Computed values

1. Tl2MnCrF7 [Imma]: PBE+U (remark: another spin order may be lower) magnetic moment 8.00 μB/formula unit
2. Ba3Ga2Al2 [Immm]: r²SCAN magnetic moment 0.22 μB/formula unit
3. LaSb₅O₉ [Cm]: r2SCAN+rVV10 magnetic moment 0.00 μB/formula unit
4. RbYHgS₃ [Cmcm]: r2SCAN+rVV10 magnetic moment 0.00 μB/formula unit
5. Cr5Co [Cmmm]: GGA-PBEsol (remark: doubtful; another spin order may be lower) magnetic moment 2.62 μB/formula unit
6. CoFe [Pm3̄m]: revPBE magnetic moment 4.56 μB/formula unit
7. double perovskite Ba₂CoMoO₆: WC (remark: other calculations of this phase find no net moment) magnetic moment 3.0 μB/formula unit
8. K5Cu4O9 [Immm]: r²SCAN magnetic moment 0.00 μB/formula unit
9. GdRhGa [Cmcm]: r²SCAN (remark: another spin order may be lower) magnetic moment 7.38 μB/formula unit
10. Ba2Mn3As2O2 [I4/mmm]: TM (remark: not the ground state) magnetic moment 7.44 μB/formula unit
11. PdCo₈ [I4/mmm]: HSE (remark: doubtful: it relaxed to a cell whose proportions differ from the given one's by over 8%) magnetic moment 16.41 μB/formula unit
12. Ta₂Co₃P [P6₃/mmc]: GGA-PBE magnetic moment 0.00 μB/formula unit
13. Nb₂WMoO₈ [C2/m]: RPBE (remark: another spin order may be lower) magnetic moment 0.80 μB/formula unit
14. post-perovskite CaSnO₃: r²SCAN magnetic moment 0.00 μB/formula unit
15. Pd₇RhSe₄S₄ [P4̄]: r²SCAN magnetic moment 0.00 μB/formula unit
16. L12 Ag₃In: r²SCAN magnetic moment 0.00 μB/formula unit
17. Li₂GeO₃ [Cmc2₁]: r2SCAN+rVV10 magnetic moment 0.00 μB/formula unit
18. CaNb2O4 [Pbcm]: r²SCAN magnetic moment 0.00 μB/formula unit
19. ZrFeH₄ [Cmc2₁]: r²SCAN magnetic moment 1.90 μB/formula unit
20. RuPO4 [Cmcm]: r²SCAN magnetic moment 0.00 μB/formula unit
21. Mn₂ZnGaGe₂ [P4mm]: r²SCAN magnetic moment 6.5 μB/formula unit
22. Th₃Ir [Pm3̄m]: GGA-PBE magnetic moment 0.00 μB/formula unit
23. Lu2IBr5 [Fdd2]: r²SCAN magnetic moment 0.00 μB/formula unit
24. Cs₂Rb₂Ag₂In₅GaTe₁₂ [C2/c]: r²SCAN magnetic moment 0.00 μB/formula unit
25. CrRh₂ [I4₁/amd]: r²SCAN (remark: doubtful; another spin order may be lower) magnetic moment 1.84 μB/formula unit
26. Bi₃CoO₇ [Ama2]: r2SCAN+U magnetic moment 0.00 μB/formula unit
27. ScSbTe3 [Fddd]: HSE magnetic moment 0.00 μB/formula unit
28. Ba₃CaCr₄O₁₂ [P1]: PBE+U (remark: another spin order may be lower) magnetic moment 8.0 μB/formula unit
29. Rb₃Li₂RhF₉ [P3̄m1]: r²SCAN magnetic moment 1.00 μB/formula unit
30. Ag2CoBi [Fm-3m]: GGA-PBEsol (remark: another spin order may be lower) magnetic moment 1.40 μB/formula unit
31. CoCu [P4/mmm]: GGA-PBE magnetic moment 1.67 μB/formula unit
32. Rb₄MnGe₂O₇ [P1̄]: PBE+U (remark: another spin order may be lower) magnetic moment 5.00 μB/formula unit